We ran r²SCAN on tetragonal Nb5Cu4Si4 (space group I4/m) and found that its volume of the conventional unit cell (26 atoms) is 372.1 Å³.
When K2NiF4-type Ca2SiO4 (space group I4/mmm) is calculated with rMS-RPBEl, the volume of the unit cell (14 atoms) is 154.5 Å³ and the volume per atom is 11.03 Å³.
We ran r²SCAN on TiNbCu (space group P21/m) and found that its cell volume V (6 atoms) is 93.06 Å³.
When trigonal ScAl2N3 (space group P3m1) is calculated with r²SCAN, the cell volume V is 70.44 Å³, the number of atoms in the cell is 6 and the volume per atom is 11.74 Å³.
When triclinic Cu2PuCl8 (space group P-1) is calculated with r2SCAN+U+rVV10, the conventional cell volume is 271.7 Å³ and the number of atoms in the cell is 11.
When tetragonal FeGaN2 (space group I-42d) is calculated with r2SCAN+rVV10, the unit cell volume is 179.8 Å³ and the number of formula units Z is 4.
When rock-salt InP (space group Fm-3m) is calculated with GGA-PBEsol, the cell volume V is 162.5 Å³ and the number of atoms in the cell is 8.
When orthorhombic Ta2W2Mo2C3N3 (space group Imm2) is calculated with r²SCAN, the conventional cell volume is 251.0 Å³ and the number of atoms in the cell is 24.
We ran GGA-PBEsol on orthorhombic BAl4NAs4 (space group Imm2) and found that its cell volume V is 367.4 Å³, its number of formula units Z is 2 and its volume per atom is 18.37 Å³.
We ran GGA-PBEsol on hexagonal Fe3Ge2 (space group P-6m2) and found that its unit cell volume (5 atoms) is 64.93 Å³.
When Ca2IrZn6 (space group P-3m1) is calculated with r²SCAN, the unit-cell volume (Z = 1) is 160.0 Å³ and the volume per atom is 17.78 Å³.
When trigonal CrVP2 (space group P-3m1) is calculated with PET-OMat-S (machine-learned potential), the cell volume (4 atoms) is 51.03 Å³.
We ran HSE on defect chalcopyrite HgAl2Se4 (space group I-4) and found that its unit cell volume (Z = 2) is 366.2 Å³ and its volume per atom is 26.16 Å³.
When monoclinic InBiS2 (space group P2/c) is calculated with GGA-PBEsol, the cell volume is 201.5 Å³ and the number of atoms in the cell is 8.
When tetragonal GeS2 (space group P4_2/nmc) is calculated with DFT-LDA, the unit cell volume (6 atoms) is 123.2 Å³.
When rhombohedral BN (space group R3m) is calculated with MACE-MPA-0 (machine-learned potential), the cell volume V (hexagonal axes) is 178.1 Å³, the number of atoms in the cell is 30 and the volume per atom is 5.937 Å³.
We ran r²SCAN on La3TiAl2O9 (space group Cmmm) and found that its unit cell volume is 340.0 Å³, its number of formula units Z is 2 and its volume per atom is 11.33 Å³.
We ran r²SCAN on Pb4SSe2Te (space group R3m) and found that its cell volume V (hexagonal axes) is 719.7 Å³ and its number of formula units Z is 3.
When orthorhombic AuPd (space group Pmmn) is calculated with DFT-LDA, the cell volume (Z = 2) is 61.34 Å³ and the volume per atom is 15.33 Å³.
When cubic TiSi2 (space group Fm-3m) is calculated with GGA-PBEsol, the cell volume V (12 atoms) is 202.9 Å³.
We ran MACE-MPA-0 (machine-learned potential) on β-Ga2Se3 (space group Cc) and found that its conventional cell volume (20 atoms) is 524.7 Å³.
When monoclinic Sr2NbMoO6 (space group C2/m) is calculated with r2SCAN+U, the unit cell volume (20 atoms) is 262.4 Å³ and the volume per atom is 13.12 Å³.
When Ho2O2BrCl (space group Pmma) is calculated with GGA-PBE, the unit cell volume is 263.9 Å³ and the number of formula units Z is 2.
When chalcopyrite CuInTe2 is calculated with r²SCAN, the unit cell volume is 485.1 Å³, the number of formula units Z is 4 and the volume per atom is 30.32 Å³.